| formula | space group | method | K0 [GPa] |
|---|---|---|---|
| Mn2Ni9Sn | P4/mmm | r2SCAN | 184 |
| In₂Mg₂Rh₃ | R3̄m | r2SCAN | 113 |
| NiAs-type BiRh | P6₃/mmc | PET-OMAD-S (machine-learned potential) | 126 |
| Fe₂Zn₃Zr₃ | P6̄2m | r2SCAN | 107 |
| Ca6CrN5 | P63/mcm | r2SCAN | 82 |
| CaYNi | Cmcm | r2SCAN | 38 |
| Cd₃CuO₄ | Pmma | r2SCAN+U | 148 |
| AlCuSTe | I2₁2₁2₁ | PET-MAD-S 1.6 (machine-learned potential) | 65 |
| N₄NbTiZr₂ | Pmm2 | SevenNet-l3i5 (machine-learned potential) | 263 |
| Fe₃Zn | P6̄m2 | PBEsol | 246 |
| AlGa₂La | C2/m | r2SCAN | 76 |
| LaMg₅ | P6/mmm | r2SCAN | 39 |